Simulation summary

According to r²SCAN+rVV10, the In (101) [I4/mmm]/ZnSe (110) [F-43m] interface has a shortest distance across of 2.66 Å and an interface dipole of -0.81 eV.